LaF$_{2}$I in R$\bar{3}$m was studied in rVV10, where its volume of the conventional unit cell (hexagonal axes, 24 atoms) equals 540.2 Å³ and its volume per atom equals 22.51 Å³.
Within r2SCAN+rVV10, SnGaNi in F$\bar{4}$3m is found to have a volume of the conventional unit cell (Z = 4) of 204.2 Å³.
InGaAsSb in Cm was studied in vdW-DF-cx, where its volume of the conventional unit cell (16 atoms) equals 468.2 Å³.
Al$_{4}$Sb$_{3}$As in P$\bar{4}$3m was studied in MACE-MPA-0 (machine-learned potential), where its volume of the conventional unit cell equals 224.8 Å³, its number of atoms in the cell equals 8 and its volume per atom equals 28.11 Å³.
NbRuCoAl in Pmmm was studied in DFT (LDA), where its volume of the conventional unit cell (Z = 1) equals 53.24 Å³.
MgGaO$_{4}$B in Pnma was studied in DFT-r2SCAN, where its volume of the conventional unit cell equals 262.6 Å³ and its number of atoms in the cell equals 28.
BaCeMoN4 in P21/m was studied in DFT-r2SCAN, where its volume of the conventional unit cell equals 256.1 Å³ and its number of formula units Z equals 2.
Within DFT-PBEsol, MoKCs$_{2}$F$_{6}$ in Fm$\bar{3}$m is found to have a volume of the conventional unit cell of 766.4 Å³ and a number of atoms in the cell of 40.
Within MACE-MPA-0+D3(BJ) (machine-learned potential), P$_{2}$Se$_{3}$ in P$\bar{3}$m1 is found to have a volume of the conventional unit cell of 105.0 Å³ and a number of formula units Z of 1.
Within r2SCAN+rVV10, InCoTaLi in F$\bar{4}$3m is found to have a volume of the conventional unit cell of 225.8 Å³, a number of formula units Z of 4 and a volume per atom of 14.11 Å³.
ZrO$_{2}$ in Fm$\bar{3}$m was studied in CHGNet 0.3.0 (machine-learned potential), where its volume of the conventional unit cell equals 136.7 Å³ and its number of formula units Z equals 4.
Within DFT-r2SCAN, VHf$_{2}$Ti in F$\bar{4}$3m (remark: doubtful) is found to have a volume of the conventional unit cell (Z = 4) of 311.8 Å³.
Within SevenNet-0 (machine-learned potential), HfOS in P2$_{1}$3 is found to have a volume of the conventional unit cell (Z = 4) of 184.9 Å³.
SrCaHg in Pnma was studied in DFT-HSE06, where its volume of the conventional unit cell (Z = 4) equals 433.3 Å³ and its volume per atom equals 36.11 Å³.
Within DFT-HSE06, Ti3Al in P63/mmc is found to have a volume of the conventional unit cell (8 atoms) of 131.5 Å³.
Within DFT-PBEsol, SmAgAuGa2 in P4/nmm is found to have a volume of the conventional unit cell of 201.7 Å³ and a number of atoms in the cell of 10.
alpha-Mg$_{2}$C$_{3}$ was studied in DFT-r2SCAN, where its volume of the conventional unit cell (Z = 2) equals 125.3 Å³ and its volume per atom equals 12.53 Å³.
V$_{15}$Na$_{8}$O$_{27}$ in Cm was studied in r2SCAN+U, where its volume of the conventional unit cell equals 1095 Å³ and its number of atoms in the cell equals 100.
Na2HgFeF7 in Ima2 was studied in PBE+U, where its volume of the conventional unit cell (Z = 4) equals 680.2 Å³ and its volume per atom equals 15.46 Å³.
Within DFT-PBEsol, In$_{2}$AgSrGe in I4mm is found to have a volume of the conventional unit cell (Z = 2) of 241.7 Å³.
BaHfN2 in P4/nmm was studied in HSEsol, where its volume of the conventional unit cell equals 139.6 Å³ and its number of atoms in the cell equals 8.
Within PET-OMat-S (machine-learned potential), RuCo$_{3}$ in P$\bar{6}$m2 is found to have a volume of the conventional unit cell of 46.94 Å³, a number of formula units Z of 1 and a volume per atom of 11.74 Å³.
Nb$_{4}$O$_{7}$ in P$\bar{1}$ was studied in DFT-r2SCAN, where its volume of the conventional unit cell (22 atoms) equals 319.0 Å³.
PaCs$_{2}$F$_{7}$ in C2/c was studied in DFT-r2SCAN, where its volume of the conventional unit cell equals 738.0 Å³, its number of atoms in the cell equals 40 and its volume per atom equals 18.45 Å³.
Ga$_{5}$NiU in P4/mmm was studied in DFT (LDA) (remark: not the ground state; doubtful), where its volume of the conventional unit cell equals 113.1 Å³ and its number of formula units Z equals 1.
Within r2SCAN+rVV10+SOC, Y2TeS in R-3m is found to have a volume of the conventional unit cell (hexagonal axes) of 297.2 Å³, a number of formula units Z of 3 and a volume per atom of 24.77 Å³.
Ruddlesden-Popper ZrBa$_{2}$O$_{4}$ in I4/mmm was studied in r2SCAN+SOC, where its volume of the conventional unit cell equals 237.2 Å³ and its number of formula units Z equals 2.
Within DFT-HSE06, Al$_{2}$La$_{2}$S in C2/m is found to have a volume of the conventional unit cell of 254.5 Å³, a number of formula units Z of 2 and a volume per atom of 25.45 Å³.
Co in Fm-3m was studied in DFT-r2SCAN, where its volume of the conventional unit cell equals 43.32 Å³, its number of atoms in the cell equals 4 and its volume per atom equals 10.83 Å³.
Within DFT-r2SCAN, BiCs$_{4}$Sb$_{3}$N$_{4}$ in Cm is found to have a volume of the conventional unit cell of 893.0 Å³ and a number of formula units Z of 2.
Within MACE-MPA-0 (machine-learned potential), inverse spinel TiMg$_{2}$O$_{4}$ in Imma is found to have a volume of the conventional unit cell (Z = 4) of 309.2 Å³ and a volume per atom of 11.04 Å³.
Within DFT-PBE, HP3-SiS$_{2}$ is found to have a volume of the conventional unit cell of 275.0 Å³ and a number of atoms in the cell of 12.